- silicon: DFT (PBE) cell volume 164.2 Å³, number of atoms in the cell 8